Calculated properties

Q: What does r2SCAN+rVV10, from the Fermi surface give for Dy6MgSc2HfSe11S3 in P2/m, #10?
A: The average unscreened plasma frequency is 1.69 eV.

Q: What does r2SCAN, from the Fermi surface give for HoFe2Si2 in I4/mmm, #139?
A: The average unscreened plasma frequency is 3.98 eV.